First-principles data

## Nb2RhTe6 (C2/m, no. 12)
r2SCAN+rVV10 results
DOS at the Fermi level: 0.46 per eV per atom

## MnAu2Zn (P4/mmm)
r²SCAN results
DOS at the Fermi level: 0.29 per eV per atom

## YZnSi (P-6m2, no. 187)
r²SCAN results
DOS at the Fermi level: 0.39 per eV per atom

## Y4Ir (I4/m, no. 87)
r²SCAN results
DOS at the Fermi level: 0.82 per eV per atom

## ScGe (Immm, no. 71)
r²SCAN results
DOS at the Fermi level: 0.55 per eV per atom

## Y5Co2Te2 (Cmcm, no. 63)
r2SCAN+rVV10 results
DOS at the Fermi level: 0.65 per eV per atom

## Sc2RhB6 (Pbam)
r²SCAN results
DOS at the Fermi level: 0.30 per eV per atom

## Hf3Zr2Sn (Cmmm, no. 65)
r²SCAN results
DOS at the Fermi level: 0.66 per eV per atom

## LaRuAl4Si2 (P4/mmm)
r²SCAN results
DOS at the Fermi level: 0.35 per eV per atom

## La2Ni2GeSi (P-6m2, no. 187)
r²SCAN results
DOS at the Fermi level: 0.98 per eV per atom

## Y3CS2 (Immm, no. 71)
r²SCAN results
DOS at the Fermi level: 0.25 per eV per atom

## CaPdAlGe2 (I-4m2, no. 119)
r²SCAN results
DOS at the Fermi level: 0.21 per eV per atom

## V5Zn2 (I4/mmm, no. 139)
r²SCAN results
DOS at the Fermi level: 0.59 per eV per atom

## ScIr3Al2 (P4/mmm)
r²SCAN results
DOS at the Fermi level: 0.30 per eV per atom

## Ga2Hf5N3 (R-3m, no. 166)
r²SCAN results
DOS at the Fermi level: 0.30 per eV per atom

## Co2NbGa (P63/mmc, no. 194)
r²SCAN results
DOS at the Fermi level: 0.27 per eV per atom

## MnCoB (Pmma, no. 51)
r²SCAN results
DOS at the Fermi level: 0.34 per eV per atom

## CaZrNi2 (P4/mmm, no. 123)
r²SCAN results
DOS at the Fermi level: 0.63 per eV per atom

## Gd2Fe17C3 (R-3m, no. 166)
r²SCAN results
DOS at the Fermi level: 0.50 per eV per atom

## Sr2CaPd4In3 (P-4m2, no. 115)
r²SCAN results
DOS at the Fermi level: 0.57 per eV per atom

## MoRu4Ga3 (I4/mmm, no. 139)
r²SCAN results
DOS at the Fermi level: 0.27 per eV per atom

## Zr2Ru5GeB2 (P4/mbm, no. 127)
r²SCAN results
DOS at the Fermi level: 0.34 per eV per atom

## KHg2F7 (Cmmm, no. 65)
r²SCAN results
DOS at the Fermi level: 0.27 per eV per atom